| formula | symmetry | theory | result |
|---|---|---|---|
| In$_{2}$Zr$_{3}$Te$_{6}$ | C2/m | r2SCAN+rVV10 | mean Bader charge on indium atoms 0.62 e; mean Bader charge on zirconium atoms 1.64 e; mean Bader charge on tellurium atoms -1.03 e |
| BaSrZnSe$_{3}$ | Pnma | r2SCAN+rVV10 | mean Bader charge on barium atoms 1.45 e; mean Bader charge on strontium atoms 1.53 e; mean Bader charge on zinc atoms 0.75 e; mean Bader charge on selenium atoms -1.24 e |